Calculated properties

Calculations on the (110) surface of BaSi6ON8 (Imm2) with r²SCAN yield a surface energy of 1.79 J/m2. Calculations on RuWNbTi (Pmmm, no. 47) with r²SCAN yield a lattice constant a of 3.144 Å, a lattice constant b of 4.433 Å, a lattice constant c of 4.508 Å, a density of 11.25 g/cm³ and a mean distance to the nearest neighbour of 2.718 Å.